DFT results

| formula | symmetry | functional | result |
|---|---|---|---|
| SrCaAgZn | F-43m, no. 216 | r²SCAN | dip position in the reflection spectrum 560 nm; reflectance at the dip minimum 33 % |
| Li2Tl3InBr6 | C2/m, no. 12 | r2SCAN+rVV10 | effective mass of holes in the b direction 0.42 mₑ; hole effective mass along [001] 0.43 mₑ |